DFT results

SCAN predicts that As2O2Se (space group I4/mmm, #139) has a volume of the unit cell of 141.7 Å³ and a number of formula units Z of 2.
DFT-PBE predicts that Al3GaP4 (space group P-43m) has a volume of the unit cell of 167.1 Å³, a number of formula units Z of 1 and a volume per atom of 20.89 Å³.
hybrid DFT (HSE06) gives SnS2O8 (space group P2_1/c, #14) a volume of the unit cell (44 atoms) of 603.7 Å³ and a volume per atom of 13.72 Å³.
DFT (r2SCAN) predicts that AgPd2Ni (space group P4/mmm, #123) has a volume of the unit cell of 58.00 Å³ and a number of formula units Z of 1.
r2SCAN+U+rVV10 gives RhMn2I6 (space group C2/m, #12) a volume of the unit cell of 586.3 Å³ and a number of atoms in the cell of 18.
DFT (r2SCAN) gives InIr2U2 (space group P4/mbm, #127) (remark: doubtful) a volume of the unit cell (10 atoms) of 211.7 Å³.
PET-MAD-S 1.6+D3(BJ) (machine-learned potential) predicts that MgCaF4 (space group Cmc2_1, #36) has a volume of the unit cell (24 atoms) of 291.6 Å³.
DFT (r2SCAN) predicts that AlAg2BTe4 (space group I-4, #82) has a volume of the unit cell of 439.5 Å³ and a number of formula units Z of 2.
r2SCAN+rVV10 gives PbCa3Se4 (space group Pmmm, #47) a volume of the unit cell of 213.9 Å³ and a number of formula units Z of 1.
DFT (r2SCAN) gives Mg2HgBe3Te6 (space group Cm, #8) a volume of the unit cell (24 atoms) of 677.3 Å³.
r2SCAN+D3(BJ) gives Hf3TiS6Se2 (space group Cm) a volume of the unit cell of 533.5 Å³, a number of formula units Z of 2 and a volume per atom of 22.23 Å³.
DFT (r2SCAN) predicts that Y4SrO6 (space group Cmcm, #63) has a volume of the unit cell of 638.0 Å³ and a number of atoms in the cell of 44.